{"compound": "Si3C", "space_group": "P-3m1, #164", "system": "[11-20] axis strained uniaxially by +3%", "method": "r2SCAN", "mean strain normal to the load axis [%]": -0.603}
{"compound": "niobium(IV) selenide (NbSe2)", "space_group": "P63mc, #186", "system": "[11-20] axis strained uniaxially by -1%", "method": "r²SCAN+D3(BJ)", "mean strain normal to the load axis [%]": 0.310}
{"compound": "Cd4SnSe5", "space_group": "I4/mmm", "system": "-1% uniaxial strain along [110]", "method": "r2SCAN", "mean strain normal to the load axis [%]": 0.289}
{"compound": "yttrium platinum borocarbide (YPt2B2C)", "space_group": "I4/mmm, #139", "system": "[001] axis strained uniaxially by -1%", "method": "r2SCAN", "mean strain normal to the load axis [%]": 0.273}
{"compound": "hexagonal trinickel nitride", "system": "[1-100] axis strained uniaxially by -0.5%", "method": "r2SCAN", "mean strain normal to the load axis [%]": 0.181}
{"compound": "La2Co4InGa3", "space_group": "P-4m2, #115", "system": "[001] axis strained uniaxially by +0.5%", "method": "r2SCAN", "mean strain normal to the load axis [%]": -0.186}
{"compound": "GaAl3P2Sb2", "space_group": "P-4m2", "system": "+2% uniaxial strain along [001]", "method": "r2SCAN", "mean strain normal to the load axis [%]": -0.611}
{"compound": "Ba2IrO4", "space_group": "I4/mmm, #139", "system": "[110] axis strained uniaxially by -1%", "method": "r2SCAN", "mean strain normal to the load axis [%]": 0.317}
{"compound": "Ti2InC", "space_group": "P63/mmc", "system": "-0.75% uniaxial strain along [0001]", "method": "r2SCAN", "mean strain normal to the load axis [%]": 0.116}